Computed values

Calculations on CrMn₂O₆ (P4₂/mnm, tetragonal) with r2SCAN+U yield a unit cell volume (Z = 2) of 167.4 Å³. With DFT-PBEsol, we obtain for Cd₂SnCs₂Te₄ (C2/m, monoclinic) a volume of the unit cell of 662.6 Å³, a number of atoms in the cell of 18 and a volume per atom of 36.81 Å³. With DFT (LDA), we obtain for MgHgS10 (C2/m) a volume of the conventional unit cell of 490.9 Å³ and a number of formula units Z of 2. Calculations on zinc-blende InN with DFT (r2SCAN) yield a conventional cell volume of 125.3 Å³ and a number of atoms in the cell of 8.